formula & symmetry & system & functional & surface ionization energy [eV] \\
\hline
HfPtBa2O6(110) slab & Fm-3m & top layer half a plane of O, then Ba2PtHfO2, from the bulk band edges & r²SCAN & 5.8 \\
ZrS & I41md & (103) surface, ending in Zr over ZrS, from the bulk band edges & r²SCAN & 3.7 \\
C18H10N4O4Zn(01-1) slab & P-1 & top layer H (out of OH), then H (out of ZnCH), C, C, H, half a plane of C, N, ZnC (out of ZnCH), C, O (out of OH) and N, from the bulk band edges & HSE & 6.5 \\
Ba7PdB6O18(10-11) slab & R-3 & top layer Ba, then 2 O, from the bulk band edges & r²SCAN & 4.2 \\
HgSnS2(11-20) slab & P-3m1 & film 9.1 angstroms in thickness & TM & 5.1 \\
La4N2Se3 & C2/c & (110) surface, ending in Se over La, from the bulk band edges & r2SCAN+rVV10 & 5.1 \\
AlGeP(10-11) slab & P3m1 & top layer Al, then P, from the bulk band edges & HSE & 5.8 \\
RuCoSr3O6(110) slab & C2/c & top layer O, then Sr and Co, from the bulk band edges & r2SCAN+U & 3.4 \\